First-principles data

Formula & Space group & System & Method & Remark & Result \\
\hline
La2Pd2O5 & P42/m & La on Pd's site, in the growth that favours it most & r2SCAN with HSE06 band edges & further charges may be stable & defect formation enthalpy with the Fermi energy at midgap 2.17 eV \\
Cs2GeP2 & Ibam & - & MS-PBEl & - & ΔH_f -0.43 eV/atom \\